Computed values

KSbF6 (potassium hexafluoroantimonate) (R-3) was studied in r²SCAN, where its self-trapping energy E_ST of a hole equals 1.65 eV and its hole polaron level above the VBM equals 4.48 eV.
Within r²SCAN, alpha-sodium aluminate is found to have a self-trapping energy E_ST of a hole of 0.77 eV and a hole polaron level above the VBM of 2.19 eV.
Within r²SCAN, Li2CaO2 (P-3m1) is found to have a self-trapping energy E_ST of a hole of 0.46 eV and a hole polaron level above the VBM of 1.62 eV.
periclase (magnesium oxide) was studied in r²SCAN, where its self-trapping energy E_ST of a hole equals 0.33 eV and its hole polaron level above the VBM equals 1.12 eV.
CsI (Fm-3m) was studied in r²SCAN+rVV10, where its self-trapping energy E_ST of a hole equals 0.67 eV and its hole polaron level above the VBM equals 2.24 eV.
Na5Sc3O6F2 (R-3m) was studied in r²SCAN, where its self-trapping energy E_ST of a hole equals 0.51 eV and its hole polaron level above the VBM equals 1.57 eV.
Within r²SCAN, Al2(SeO3)3 (P63/m) is found to have a self-trapping energy E_ST of a hole of 0.65 eV and a hole polaron level above the VBM of 1.71 eV.
BaSbF5 (Pbcm) was studied in r²SCAN+rVV10, where its self-trapping energy E_ST of a hole equals 1.29 eV and its hole polaron level above the VBM equals 2.99 eV.